Ba₂La₃Ti₃NbO₁₅ in P3c1, #158; r2SCAN; electron effective mass m*: 3.60 m_e
BaCa₃Pd in Cm, #8; r2SCAN; Ba 5d partial density of states at the Fermi level per eV per Ba atom: 1.01; Ca 3d partial density of states at the Fermi level per eV per Ca atom: 0.43; Pd 4d partial density of states at the Fermi level per eV per Pd atom: 0.042
Ba2Fe2O5 in C2/c; r²SCAN+U; m*_DOS (electrons): 24 m_e; NC (300 K): 3e+21 per cm³; spacing of the two lowest conduction bands in the spin channel of the CBM: 0.00 eV; hole effective mass: 5.8 m_e; hole DOS mass mdh: 10 m_e; valence band effective density of states Nv at 300 K: 7.9e+20 per cm³
RbTmO2 in R-3m, Rb vacancy, in the growth that favours it most; r²SCAN with HSE06 band edges (remark: further charges may be stable); energy of defect formation with the Fermi level at the gap centre: -0.44 eV
CrRh5Al4 in P4/mmm; r2SCAN; logarithmic volume derivative of the magnetic moment: 0.97; K: 202 GPa
Y₃SnSb₄ in Pm3̄m, #221; AM05; cell volume per atom: 29.2 Å³ per atom
ZnMo2O7 in P21; r2SCAN (remark: signs depend on the cell's orientation); electronic term of the EO tensor element r22: -0.95 pm/V; electronic term of the EO tensor element r43: 0.42 pm/V; electronic term of the EO tensor element r41: -0.10 pm/V; electronic term of the EO tensor element r12: -0.19 pm/V; electronic term of the EO tensor element r61: -0.20 pm/V; electronic term of the EO tensor element r52: -0.10 pm/V
Rb3Pm2HoSe6 in C2/m; HSE06 (remark: 4f levels left out); calculated bandgap energy: 2.67 eV
Ca₁₉In₈N₇ in Fm3̄m, #225, neutral missing indium atom, under indium-rich conditions; r2SCAN; unrelaxed E_form: 2.40 eV
C₁₃H₈BrN₃O in P1̄, #2; r²SCAN+rVV10; E_above_hull: 365 meV per atom; atomization energy per atom: 5.24 eV/atom; calculated density: 1.80 g/cc
Mg₂Rh₅ZnB₂ in P4/mbm, #127; r2SCAN; magnetization M: 0.00 μB/atom
Zr5Pb3Se in P63/mcm; r2SCAN; optical dielectric constant (real part, 633 nm): 5.2; imaginary dielectric function ε2(633 nm): 18